C6H8As2 (P21/c), at 4 GPa | r²SCAN+D3(BJ) | lattice parameter along the a axis 5.107 angstrom | length of lattice vector b 4.823 angstrom | unit-cell parameter c 12.27 angstrom | ρ 2.714 g cm⁻³ | average nearest-neighbor distance 1.221 angstrom | minimum distance from H to its nearest neighbors 1.086 angstrom
BaCoIrP2 (I-4m2) | DFT-r2SCAN | mean net atomic charge of Ba from Bader analysis 1.29 e | mean net atomic charge of Co from Bader analysis 0.25 e | mean net atomic charge of Ir from Bader analysis -0.52 e | mean net atomic charge of P from Bader analysis -0.51 e
KMn(PO4)2 (P-1) | r²SCAN + spin-orbit coupling | spin magnetization μ₀M 0.16 T
ZrP2S7 (Fddd), at 600 K | r²SCAN+rVV10 | lattice contribution to the thermal conductivity along a within one grain of size 100 nm 0.67 W/(m K) | κ_L ∥ b (within one 100 nm grain) 0.90 W/(m K) | lattice thermal conductivity κ_L of an individual 100 nm crystallite along the c axis 1.1 W/(m K)
WIr₈ (I4/mmm) | DFT-r2SCAN | Fermi-level density of states 0.66 per eV per atom
Pt (R-3m) | DFT-r2SCAN | ρ 21.1 g cm⁻³; vs lab value: Pt (native platinum, Fm-3m): density = 21.45 g/cm³
Rb₂K₃OsO₆ (C2/m) | DFT-HSE06 | largest unsigned sphere-projected magnetic moment among osmium sites 0.42 μ_B
ZrTiPd (I4mm) | HISS+SOC | DOS within ~0.2 eV of E_F 0.619 states/eV per atom | mean Fermi velocity ⟨v_F⟩ 4.537 10⁵ m/s